BaSrZr3O8 (Cm); MACE-MPA-0 (machine-learned potential); G_H: 37.86 GPa; E_VRH: 100.7 GPa; Poisson's ratio (Hill): 0.329; polycrystalline longitudinal elastic wave velocity v_l: 5.552 km s⁻¹; aggregate shear-wave velocity V_S: 2.800 km s⁻¹; Debye temperature derived from elastic moduli: 366.6 K
cubic PbRhO₃ (Fd-3m, #227), double counting: following, bands: r2scan, kelvin: 600; r²SCAN+DMFT at 600 K; relative DMFT spectral weight of the magnetic ions at the poorer gap edge (taken as 0 for no gap or a gap set by a wide band): 0.00 %
orthorhombic ordered SrS₀.₂Se₀.₈ (Immm, #71); DFT-HSE06; calculated direct gap E_g,dir: 3.311 eV
tetragonal FeIr (I4₁/amd, #141); DFT-r2SCAN; ħω_p: 3.93 eV; rms Fermi velocity ⟨v_F²⟩^(1/2): 3.38 ×10⁵ m/s; ρ·λ: 12.1 ×10⁻¹⁶ Ω m²; minimum unscreened plasma frequency: 3.69 eV; ħω_p (max): 4.35 eV; resistivity × MFP along the best axis: 11.4 ×10⁻¹⁶ Ω m²
tetragonal Ti₂In (I4/mmm, #139); DFT-r2SCAN; formation energy: -0.23 eV/atom
HgZnTe2 (R3m); r²SCAN+rVV10; K_0: 47 GPa
trigonal ordered Ga₀.₆₂₅Al₀.₃₇₅Se₀.₈₇₅S₀.₁₂₅ (P3m1, #156), [11-20]–[0001] shear strain: +3%; N12; calculated E_gap: 0.89 eV
CrSnSe3 (R-3); r²SCAN+rVV10; monolayer electron affinity: 4.58 eV; net moment μ_net of the free-standing layer: 3 μB per formula unit; layer thickness z_max − z_min from atomic coordinates: 3.26 Å; relaxation strain of the exfoliated layer: -0.5 %; bulk interlayer spacing: 6.43 Å; minimum interatomic separation between neighbouring layers: 3.80 Å
orthorhombic Ti₂PtAl (Immm, #71); DFT-r2SCAN; lightness in the CIE L*a*b* color space: 77; redness (a*): -2; yellowness (b*): 0.00; C* value in CIELAB color space: 2
monoclinic AgAlTeS(010) surface (Cc, #9), outermost layer Ag, subsurface Te; r²SCAN+rVV10; direction-averaged surface stress (tensile positive): 0.7 N/m
cubic TaCr₂Mn (F-43m, #216); HISS; lowest optical-branch frequency at the BZ center (negative for an imaginary mode): 179.5 cm-1
rhombohedral Ta₅V₂ (R-3m, #166); OFR2; atomic volume: 16.5 Å^3/atom
cubic Co₅PtS₈(111) surface (F-43m, #216), outermost layer Pt, subsurface 3 S and, on the other side, outermost layer Co, subsurface Co and 3 S; DFT-r2SCAN; average surface energy: 1.08 J/m²; average isotropic surface stress (positive = tensile): -0.8 N/m
stannite-type Cu₂HgSiTe₄, temperature: 600, bands: hse06, carriers: holes, doping: 19; perturbation theory (r²SCAN); ion-clamped dielectric constant passed to AMSET: 13.9
antiperovskite Sc₃InN; MS2; DOS within ~0.2 eV of E_F: 0.487 states/eV per atom
tetragonal Cs₂RbPa₂O₇ (I4/mmm, #139); DFT-r2SCAN; V_zz(Cs): 1.45 ×10²¹ V/m²; EFG asymmetry parameter η at the Cs site: 0.00; absolute value of eQV_zz/h at the cesium nucleus: 0.120 MHz; position of the highest-frequency peak in the cesium NQR spectrum: 0.026 MHz; V_zz(Rb): -0.31 ×10²¹ V/m²; EFG asymmetry parameter η at the Rb site: 0.00
monoclinic Y₄RhSnGe₄ (C2/m, #12); DFT-r2SCAN; yttrium 4d density of states at the Fermi energy per eV per yttrium atom: 0.47; rhodium 4d density of states at the Fermi energy per eV per rhodium atom: 0.44; tin 5s density of states at the Fermi energy per eV per tin atom: 0.14; tin 5p density of states at the Fermi energy per eV per tin atom: 0.25; germanium 4s density of states at the Fermi energy per eV per germanium atom: 0.031; germanium 4p density of states at the Fermi energy per eV per germanium atom: 0.19
tetragonal ScRhPt₂ (P4/mmm, #123), under uniaxial strain of +2% in the [100] direction; DFT-PBEsol (remark: without LO-TO splitting); highest Γ-point phonon frequency: 245 cm-1
cubic ZrMo₇ (Im-3m, #229); DFT-r2SCAN; net magnetization: 0.00 Bohr magnetons per atom
CsBeUSe3 (Cmcm); r²SCAN+rVV10; shortest Be–Se bond length: 2.22 Å; shortest U–Se bond length: 2.89 Å; shortest Cs–Se bond length: 3.60 Å
Sr2ScGaO5 (Ima2), Sr on Sc's site, in the growth that favours it most; r²SCAN with HSE06 band edges (remark: further charges may be stable); formation energy at the VBM for charge state +1: 3.12 eV; formation energy at the VBM for charge state 0: 2.75 eV; formation energy at the VBM for charge state -1: 3.84 eV
orthorhombic EuZnGeS₄ (Fddd, #70); DFT-r2SCAN; saturation magnetization: 0.26 T; spin polarization of the density of states at the Fermi level: 19 %
tetragonal Ta₅Ge₃(110) on top of rhombohedral Pt₂Te₃(0001); r²SCAN+rVV10; work of interfacial separation: 1.81 J/m²; shortest interatomic distance across the interface: 2.68 Å; CPD: -0.57 eV
orthorhombic ordered In₀.₆Al₀.₄P₀.₈Sb₀.₂ (Imm2, #44), under uniaxial strain of +0.8% in the [100] direction; DFT-PBEsol; lowest optical-branch frequency at the BZ center (negative for an imaginary mode): 41.13 cm-1
cubic MgMn₃F₈ (Pm-3m, #221); r²SCAN+U; hull distance: 68 meV/atom; calculated density: 4.23 g/cm^3
Mn2Pt3Au3 (Pmmm); MACE-MPA-0 (machine-learned potential); formation energy: -0.20 eV/atom
monoclinic Ba₃Hf₂VO₉ (C2/m, #12), calculated at 600 K; r²SCAN+U; lattice thermal conductivity κ_L of an individual 100 nm crystallite along the a axis: 2.6 W/mK; intragrain lattice thermal conductivity along b for a grain size of 100 nm: 2.5 W/mK; lattice thermal conductivity κ_L of an individual 100 nm crystallite along the c axis: 2.5 W/mK
Ca4O3 (R-3m); rev-vdW-DF2; calculated density: 2.96 g/cm^3; energy above the convex hull of competing phases: 80 meV/atom; density of states at the Fermi energy: 0.26 per eV per atom
tetragonal CdSnP₂(110) on top of cubic BaSnO₃(110); r²SCAN+rVV10; work of interfacial separation: 1.36 J/m²; shortest interatomic distance across the interface: 2.07 Å; interface dipole potential: 0.441 eV
face-centered cubic Ac(100) on top of cubic SrZrO₃(100); r²SCAN+rVV10; shortest interatomic distance across the interface: 2.92 Å; interface dipole potential: 1.29 eV
hexagonal W₃Te₂Se₄ (P-6m2, #187), CB electrons; r²SCAN+SOC (remark: The undoped crystal's own electrons and holes change the coefficient by 10 μV/K or more up to 10¹⁸ per cm³ at 600 K and up to 10¹⁹ at 900 K, and the second set's often at heavier doping and lower temperature too. Those values hang on the gap, and on giving electrons and holes the same relaxation time. r2SCAN usually makes a gap too narrow. HSE06 gives these bands a gap of 0.77 eV); S (300 K, doping 1e+18 cm⁻³): -527 uV/K; S (300 K, doping 1e+19 cm⁻³): -330 uV/K; S (300 K, doping 1e+20 cm⁻³): -140 uV/K; S (300 K, doping 1e+21 cm⁻³): -47 uV/K
orthorhombic Sc₅Ni₂Te₂ (Pnma, #62); DFT-r2SCAN; Sc 3d electron count per atom (filled states): 1.9; centroid of the occupied Sc 3d PDOS (E_F = 0): -1.83 eV; Ni 3d electron count per atom (filled states): 8.8; centroid of the occupied Ni 3d PDOS (E_F = 0): -2.19 eV; Te 5s electron count per atom (filled states): 1.7; centroid of the occupied Te 5s PDOS (E_F = 0): -12.54 eV